{"formula": "TaVB4", "sg": "P6/mmm, #191", "case": "(1+1) SL", "xc": "r2SCAN", "remark": "doubtful: two programs disagree under PBEsol", "phonon-limited resistivity at 300 K [μΩ cm]": 11}
{"formula": "Mg2RuGe", "sg": "P6_3/mmc, #194", "xc": "PBEsol", "phonon-limited resistivity at 300 K [μΩ cm]": 31}
{"formula": "delta′-niobium nitride", "xc": "r2SCAN", "phonon-limited resistivity at 300 K [μΩ cm]": 18, "experimental value": "NbN (phase not stated): resistivity 78 μΩ cm"}
{"formula": "B11 ZrAg", "sg": "P4/nmm", "xc": "r2SCAN", "phonon-limited resistivity at 300 K [μΩ cm]": 16}
{"formula": "ScZrN2", "sg": "I41/amd", "xc": "PBEsol", "phonon-limited resistivity at 300 K [μΩ cm]": 12}
{"formula": "TaWVC3", "sg": "R3, #146", "xc": "PBEsol", "phonon-limited resistivity at 300 K [μΩ cm]": 42}
{"formula": "alpha′-Ag3In", "sg": "Pm-3m", "xc": "r2SCAN", "phonon-limited resistivity at 300 K [μΩ cm]": 6}
{"formula": "EuCd", "sg": "Pm-3m, #221", "xc": "PBEsol", "phonon-limited resistivity at 300 K [μΩ cm]": 20}
{"formula": "Zr2Fe3Si", "sg": "P6_3/mmc, #194", "xc": "PBEsol", "phonon-limited resistivity at 300 K [μΩ cm]": 35}
{"formula": "WRuIr2", "sg": "P4/mmm, #123", "xc": "PBEsol", "phonon-limited resistivity at 300 K [μΩ cm]": 11}
{"formula": "TaTe3", "sg": "Cmcm, #63", "xc": "PBEsol + spin-orbit coupling", "phonon-limited resistivity at 300 K [μΩ cm]": 52}
{"formula": "Y2Pt3CuAl2", "sg": "P3m1, #156", "xc": "PBEsol", "phonon-limited resistivity at 300 K [μΩ cm]": 22}